DFT results

| formula | symmetry | method | result |
|---|---|---|---|
| W₂Fe₃Co | P6₃/mmc, #194 | DFT (PBEsol) | unit cell volume 141.2 Å³; number of atoms in the cell 12 |
| PbSn2ZnSe4 | P1 | DFT (PBEsol) | volume of the unit cell (Z = 1) 213.8 Å³ |
| ZnCd₄Se₂S₃ | C2, #5 | DFT (PBEsol) | conventional cell volume 497.5 Å³; number of formula units Z 2 |
| ZrSiTe | P4/nmm, #129 | rev-vdW-DF2 | unit-cell volume 130.6 Å³; number of atoms in the cell 6 |
| ordered CaAuAs₀.₅Sb₀.₅ | P3m1, #156 | DFT (PBEsol) | unit cell volume 136.3 Å³; number of atoms in the cell 6 |
| Ba8Sr7Bi8MgIn8O48 | P1 | B3LYP | volume of the unit cell 1203 Å³; number of formula units Z 1; volume per atom 15.04 Å³ |
| IrPt₅ | C2/m, #12 | BEEF-vdW | cell volume (12 atoms) 188.5 Å³; volume per atom 15.71 Å³ |
| C₁₁H₁₃N₅O₅ | P1, #1 | r²SCAN+rVV10 | conventional cell volume (68 atoms) 563.0 Å³ |
| CoNi₂Fe₃ | P3m1, #156 | EAM (force field) | unit cell volume (Z = 1) 68.94 Å³ |
| ThSi2-type YSi₂ | I4₁/amd, #141 | optB88-vdW | cell volume 233.2 Å³; number of formula units Z 4 |
| Ga₂SbSe | P4/mmm, #123 | r²SCAN+rVV10 | cell volume 87.16 Å³; number of formula units Z 1 |
| ScAsS | P4/nmm, #129 | r²SCAN+rVV10 | cell volume 108.1 Å³; number of formula units Z 2 |
| SnWO₅ | I4mm, #107 | MACE-MPA-0 (machine-learned potential) | unit cell volume (Z = 2) 271.3 Å³; volume per atom 19.38 Å³ |
| In₃SeS₄ | Cm, #8 | r2SCAN meta-GGA | conventional cell volume 1249 Å³; number of atoms in the cell 48 |
| CsSCN | Pnma, #62 | r2SCAN meta-GGA | unit cell volume (Z = 4) 427.4 Å³ |
| Ru2Pd3Sb5 | P21/m | r²SCAN+rVV10 | unit-cell volume (Z = 4) 767.6 Å³; volume per atom 19.19 Å³ |